{"formula": "orthorhombic SnPtS", "sg": "Pca2₁", "xc": "r²SCAN, quasi-harmonic to first order", "mean linear thermal expansion at 300 K by r2SCAN [10⁻⁶/K]": 8.0, "mean linear thermal expansion from 300 to 1000 K by r2SCAN [10⁻⁶/K]": 8.5, "mean Grüneisen parameter at 300 K by r2SCAN": 1.52, "thermal pressure coefficient at 300 K by r2SCAN [MPa/K]": 2.97}